Calculated properties

Compound; Space group; Method; Result
TaNb3As4; C2; PBEsol; "unit cell volume 274.0 Å³; number of atoms in the cell 16; volume per atom 17.13 Å³"
Hf2S2SeTe; Pm; r²SCAN+D3(BJ); "unit cell volume 152.6 Å³; number of formula units Z 1; volume per atom 25.43 Å³"